DFT results

PBEsol, Reuss's bound at 300 K predicts that Ac1 C4 La1 (C2/m) has a Reuss-averaged bulk modulus at 300 K (PBEsol) of 89 GPa.